Calculated properties

compound  symmetry  system  functional  result
ZrAu4Al3  R-3m  -  DFT-r2SCAN  mean Bader effective charge Q_B of Zr 1.72 e; mean Bader effective charge Q_B of Au -1.77 e; mean Bader effective charge Q_B of Al 1.79 e
hexagonal Nd3Ni13B2  P6/mmm  -  PBE0  enthalpy of formation -0.35 eV/atom
cubic HfPdAgAl  F-43m  -  DFT-r2SCAN  Al 3p orbital occupancy per atom 2.6; occupied Al 3p band centre relative to E_F -3.15 eV
monoclinic Ca2Nb2O7 (calcium pyroniobate)  P21  300 K  DFT-r2SCAN  cutoff frequency for 50% of the phonon heat transport in 100 nm grains 69 cm⁻¹; cutoff frequency for 90% of the phonon heat transport in 100 nm grains 270 cm⁻¹
C9H8Br2O3  P21  -  r2SCAN+rVV10  energy above hull (E_hull) 345 meV atom⁻¹; atomization energy per atom 4.71 eV/atom; mass per unit volume 2.27 g/cm³
monoclinic Tl2Ag(CO3)2  C2/m  -  DFT-r2SCAN  mean Bader effective charge Q_B of Tl 0.83 e; mean Bader effective charge Q_B of Ag 0.99 e; mean Bader effective charge Q_B of C 2.32 e; mean Bader effective charge Q_B of O -1.22 e
monoclinic Hf2MnGe2  C2/m  -  DFT-r2SCAN  atomic volume 17.2 Å³/atom
rhombohedral Ti3W(PO4)6  R3  -  DFT-r2SCAN  Pugh's ratio B/G 1.46; P-wave velocity V_P 6.11 km s⁻¹; transverse speed of sound 3.66 km s⁻¹; Debye-averaged speed of sound 4.05 km s⁻¹; Debye temp. 506 K; κ_min 1.3 W/(m K)